Simulation summary

monoclinic Al<sub>6</sub>F<sub>21</sub>NaRb<sub>2</sub> (C2); r2SCAN; EFG tensor eigenvalue V<sub>zz</sub> for Rb 1.54 ×10²¹ V/m²; EFG asymmetry parameter η at the Rb site 0.55; magnitude of C<sub>Q</sub>(Rb) 4.98 MHz; highest Rb NQR frequency 2.61 MHz; EFG tensor eigenvalue V<sub>zz</sub> for Na 0.84 ×10²¹ V/m²; EFG asymmetry parameter η at the Na site 0.29